Crystal & Space group & System & Theory & Defect formation energy (DFE) with E$_F$ at the center of the band gap, under defect-favoring growth conditions [eV] \\
\hline
indium monosulfide & No. 58 & Zn$_{\mathrm{In}}$ & the study of a defect (r2SCAN, against HSE06's band edges) & 1.12 \\